crystal  space group  method  result
Ba2Ga2O5  Pbca, orthorhombic  HSE06 hybrid DFT  volume of the conventional unit cell 1150 Å³; number of atoms in the cell 72; volume per atom 15.97 Å³
Cu2HfP2  P-3m1  DFT (PBEsol)  unit cell volume (5 atoms) 74.24 Å³
CaPtN  P42/mmc, tetragonal  r2SCAN+rVV10  cell volume V 99.54 Å³; number of atoms in the cell 6
PdNiSi2  Pmn21, orthorhombic  DFT (PBEsol)  conventional cell volume (8 atoms) 106.0 Å³
IrBr2Cl2  P2/m  r2SCAN+rVV10  conventional cell volume 244.0 Å³; number of formula units Z 2; volume per atom 24.40 Å³
YAl2  P6/mmm, hexagonal  PET-OMat-S (machine-learned potential)  volume of the unit cell (Z = 1) 62.91 Å³
La8PdSn2  C2/m  DFT (PBEsol)  cell volume V 667.5 Å³; number of formula units Z 2; volume per atom 30.34 Å³
Ge2Bi2SeTe4  Cm  r2SCAN+rVV10  cell volume (Z = 2) 568.4 Å³; volume per atom 31.58 Å³
FeBrF  C2/m, monoclinic  r2SCAN+rVV10  unit cell volume 221.8 Å³; number of formula units Z 4; volume per atom 18.48 Å³
LiCdBO3  P-1  HSE06+D3  unit cell volume (12 atoms) 128.0 Å³; volume per atom 10.67 Å³
SrPbCrNbO6  F-43m  DFT (PBE)  volume of the conventional unit cell (40 atoms) 505.3 Å³
ScCu4Ga  F-43m, cubic  TM  unit cell volume 321.6 Å³; number of atoms in the cell 24
CsRbNa2Cd2O4  Cm, monoclinic  r2SCAN+D3(BJ)  unit cell volume 372.8 Å³; number of formula units Z 2
SrNb6O16  Amm2  r2SCANh  unit cell volume 588.8 Å³; number of formula units Z 2; volume per atom 12.80 Å³
MoTe2  P21/m  rev-vdW-DF2  unit cell volume (12 atoms) 309.0 Å³
Pd4AuAl  P-1  r2SCAN meta-GGA  cell volume V 90.59 Å³; number of formula units Z 1
Mg2CdZn3Se6  P3m1, trigonal  DFT-LDA  conventional cell volume 229.5 Å³; number of atoms in the cell 12
RuRhAl2  P4/mmm, tetragonal  RPBE  cell volume V 54.85 Å³; number of atoms in the cell 4; volume per atom 13.71 Å³
ScIrSb  F-43m, cubic  r2SCAN+rVV10  unit cell volume 248.8 Å³; number of formula units Z 4; volume per atom 20.73 Å³
Mg3Ir2RhGa3  P-62m, hexagonal  r2SCAN meta-GGA  unit-cell volume 139.1 Å³; number of atoms in the cell 9; volume per atom 15.46 Å³
SnPtS4  P2/c  HSE06 hybrid DFT  cell volume V (Z = 4) 528.1 Å³
La4RhAg3  P4/mmm, tetragonal  r2SCAN meta-GGA  unit cell volume 211.3 Å³; number of formula units Z 1
HoZnIn  P63/mmc, hexagonal  r2SCAN meta-GGA  cell volume (6 atoms) 132.6 Å³
ScTaS2  P-3m1  SevenNet-l3i5 (machine-learned potential)  unit cell volume 65.51 Å³; number of formula units Z 1